First-principles data

crystal & symmetry & method & remark & result \\
\hline
PtNi3Ti4Ge4 & P-43m, #215 & HISS & - & volume of the conventional unit cell 182.2 Å³; number of formula units Z 1 \\
IrNi7Ge4 & P-3m1 & SevenNet-0 (machine-learned potential) & - & volume of the conventional unit cell (12 atoms) 146.9 Å³; volume per atom 12.24 Å³ \\
Al2NAs & P3m1, #156 & PBE+D3(BJ) & - & volume of the conventional unit cell (Z = 1) 63.32 Å³; volume per atom 15.83 Å³ \\
gallium(III) nitride (GaN) & - & DFT (PBE) & - & volume of the conventional unit cell (Z = 2) 47.54 Å³; volume per atom 11.88 Å³ \\
CoMn & Pmma, #51 & DFT (PBEsol) & - & volume of the conventional unit cell 39.98 Å³; number of formula units Z 2; volume per atom 9.995 Å³ \\
CdHg2ZnS4 & Cm & Stillinger-Weber (force field) & - & volume of the conventional unit cell 378.0 Å³; number of atoms in the cell 16; volume per atom 23.62 Å³ \\
LiY4LaS8 & I-4, #82 & hybrid DFT (HSE06) & - & volume of the conventional unit cell 583.2 Å³; number of formula units Z 2 \\
Mg4SSeTe2 & Cm & PET-OMat-S (machine-learned potential) & - & volume of the conventional unit cell (16 atoms) 471.7 Å³ \\
Sc2SrS2Se2 & Cccm, #66 & PET-OMAD-S (machine-learned potential) & - & volume of the conventional unit cell (Z = 4) 739.9 Å³ \\
TaMgN2 & R-3m, #166 & DFT (r2SCAN) & - & volume of the conventional unit cell (hexagonal axes, 12 atoms) 124.4 Å³ \\
SnIn2MgSb4 & I-42m, #121 & DFT (r2SCAN) & - & volume of the conventional unit cell (16 atoms) 559.4 Å³; volume per atom 34.96 Å³ \\
Te2Se & P63mc, #186 & DFT (LDA) & - & volume of the conventional unit cell (6 atoms) 168.9 Å³; volume per atom 28.14 Å³ \\
W2TaS3Se3 & Cm, #8 & r2SCAN+D3(BJ) & - & volume of the conventional unit cell (Z = 2) 350.7 Å³; volume per atom 19.48 Å³ \\
Cd2Hg2S3Se & Pmm2 & PET-MAD-S 1.6+D3(BJ) (machine-learned potential) & - & volume of the conventional unit cell 209.4 Å³; number of formula units Z 1 \\
Ni4Nb & I4/m, #87 & DFT (PBE) & - & volume of the conventional unit cell 121.3 Å³; number of formula units Z 2; volume per atom 12.13 Å³ \\
Ir2Nb & I41/amd, #141 & PET-OMat-S (machine-learned potential) & - & volume of the conventional unit cell (24 atoms) 373.4 Å³ \\
NbCo3La5O13 & P21, #4 & r2SCAN+U & - & volume of the conventional unit cell 586.5 Å³; number of atoms in the cell 44 \\
Ba2PtCoSb2 & P-6m2 & hybrid DFT (HSE06) & doubtful & volume of the conventional unit cell 180.0 Å³; number of atoms in the cell 6 \\
Na2TaNb5O16 & P1 & DFT (r2SCAN) & - & volume of the conventional unit cell 293.3 Å³; number of atoms in the cell 24 \\
Cu3S2 & P-421m, #113 & DFT (PBEsol) & - & volume of the conventional unit cell (Z = 2) 148.6 Å³; volume per atom 14.86 Å³ \\
Mn2VGa3 & P4/mmm & DFT (r2SCAN) & - & volume of the conventional unit cell 82.94 Å³; number of atoms in the cell 6 \\
GeBiSbS4 & I-4m2, #119 & optB88-vdW & - & volume of the conventional unit cell (14 atoms) 347.7 Å³ \\
SnCuTi2 & P63/mmc, #194 & DFT (r2SCAN) & - & volume of the conventional unit cell (24 atoms) 409.9 Å³; volume per atom 17.08 Å³ \\
Sn2Fe9Si & Immm, #71 & HSE12s & doubtful: it relaxed to a cell whose proportions differ from the given one's by over 8% & volume of the conventional unit cell (24 atoms) 346.5 Å³; volume per atom 14.44 Å³ \\
CuPdRhSc & Pmmm, #47 & DFT (PBEsol) & - & volume of the conventional unit cell (4 atoms) 57.33 Å³; volume per atom 14.33 Å³ \\
Li2Ca3 & R-3m & r2SCAN+rVV10 & - & volume of the conventional unit cell (hexagonal axes) 513.9 Å³; number of atoms in the cell 15 \\
Co2BiF9 & P321, #150 & DFT (PBEsol) & - & volume of the conventional unit cell (Z = 1) 165.8 Å³ \\
cubic PbTiO3 & Pm-3m & r2SCANh & - & volume of the conventional unit cell 60.40 Å³; number of atoms in the cell 5 \\
K3RbFr2H6 & Cm, #8 & DFT (PBEsol) & - & volume of the conventional unit cell 622.1 Å³; number of formula units Z 2 \\
Fe3CsO4 & I41/amd, #141 & r2SCAN+U & - & volume of the conventional unit cell 693.1 Å³; number of atoms in the cell 32 \\
GaBP2 & P-3m1, #164 & r2SCAN+rVV10 & - & volume of the conventional unit cell (8 atoms) 115.0 Å³ \\
niobium mononitride (NbN) & Fm-3m, #225 & DFT (r2SCAN) & - & volume of the conventional unit cell (8 atoms) 85.81 Å³; volume per atom 10.73 Å³ \\